According to r²SCAN+rVV10, the gold(111)/sodium oxide (111) (antifluorite type) interface (remark: this method failed a lab check: a work of adhesion's change between two substrates) has a W_sep of 0.66 J m-2, a work of adhesion (capped at twice the metal surface energy) of 0.66 J m-2 and a wetting angle θ of 118 degrees.
According to r²SCAN+rVV10, RbMnScSe3 [Cmcm] has a magnitude of C_Q(Mn) of 21.6 MHz, a Mn NQR frequency ν_NQR (highest line) of 6.47 MHz, a Sc-site V_zz of 1.79 ×10²¹ V/m², a quadrupole asymmetry parameter for scandium of 0.25, a magnitude of C_Q(Sc) of 9.53 MHz and a Sc NQR frequency ν_NQR (highest line) of 2.03 MHz.
As measured, In on PbO has a Schottky barrier for electrons of 0.93 eV (300 K). According to r²SCAN+rVV10 with HSE06 band edges, a tetragonal indium(110) contact to orthorhombic lead(II) oxide (100), fit 2 (remark: this method failed a lab check: a barrier's change between two metals on one substrate) has a Schottky barrier to the conduction band of 1.24 eV and a Schottky barrier to the valence band of 1.66 eV.
At the r²SCAN+rVV10 level, SnZrSe2S2 [Pmn2_1] shows a band-gap shift per unit pressure of -130 meV/GPa, a theoretical dE_g/d ln V of 3.28 eV, a theoretical direct band gap deformation potential ∂E_g,dir/∂ln V of 3.49 eV and a B of 25.2 GPa.
According to hybrid DFT (HSE06), IrCrSc2O8 [Cmmm] has an optical dielectric constant of 8.39, an index of refraction (n) of 2.90, a Δn of 1.063, an optical reflectivity at photon energies below E_g of 0.237 and a clamped-ion polarisability of 22.5 Å³ per formula unit.
At the hybrid DFT (HSE06) level, interstitial H (H_{i}) in BiSr4I5 [C2/m] shows a charge-state transition level (1−/1+) referenced to the VBM of 0.66 eV and a charge-state transition level (1−/1+) under the CBM of 1.32 eV.
At the r²SCAN+rVV10 level, Y6Sb3AsSe2 [C2/m] shows a minimum Y–As interatomic distance of 2.90 angstrom, a minimum Y–Se interatomic distance of 2.96 angstrom and a minimum Y–Sb interatomic distance of 3.02 angstrom.
At the r²SCAN+D4 level, Mo7NbAsSe [P4mm] shows a compression modulus of 115 GPa.
According to r²SCAN+rVV10 with HSE06 band edges, Sb vacancy in YSbS3 [P21/m] (in the growth that favours it most) has an energy of defect formation with the Fermi level at the gap centre of 0.97 eV.
At the DFT (r2SCAN) level, YCoAl2 [Cmcm] shows a superconducting gap Δ of 0.10 meV, a superconducting London penetration depth of 64 nm, a SC coherence length (ξ) of 480 nm, a phonon-enhanced Sommerfeld coefficient of 10 mJ/(K² mol of formula units), a density of states at the Fermi level for both spins of 0.75 per eV per atom and a Drude plasma frequency of 3.7 eV.
At the r²SCAN+rVV10 level, AgLaTe2 [P2/m] shows an energy spacing of the two uppermost valence bands of 0.00 eV.
According to DFT (r2SCAN), Pd7Np [Fm-3m] has a maximum local moment m_max of 2.94 Bohr magnetons, a spontaneous magnetization of 0.00 T, a spin polarization ratio at the Fermi energy (absolute value) of 0.00 % and a min(E_non-FM) − E_FM of -77 meV per magnetic atom.
According to DFT (r2SCAN), AgPdTi [P4/nmm] has a magnitude of C_Q(Pd) of 150 MHz, a Pd NQR frequency ν_NQR (highest line) of 45.1 MHz, an Ag-site V_zz of 0.37 ×10²¹ V/m² and a quadrupole asymmetry parameter for silver of 0.00.
According to DFT (r2SCAN), ZrSc8N6 [C2/m] has a theoretical density of 4.20 g cm⁻³, a decomposition energy (negative if stable) of 54 meV per atom, a cohesive energy of 6.15 eV atom⁻¹ and an electronic DOS g(E_F) of 0.44 per eV per atom.
According to DFT (r2SCAN), Bi2Ca2Ba [P-3m1] has a mean clamped-ion dielectric constant of 7.803 and a n_∞ (orientational average) of 2.793.
According to r²SCAN+SOC, FePt3Zn [C2/c] has a m_orb(Fe) for M ∥ b of 0.071 Bohr magnetons and a m_orb(Fe) for M ∥ [1 0 0.57] of 0.041 Bohr magnetons.